- La2Au3Zn4Al intermetallic (space group P-4m2): r2SCAN meta-GGA energy above hull 35 meV/atom, cohesive energy 3.35 eV/atom, states at Fermi level 0.60 per eV per atom, unenhanced Sommerfeld coefficient 14.2 mJ/(mol K²), density 9.40 g/cm³, formation energy with spin-orbit coupling -0.609 eV/atom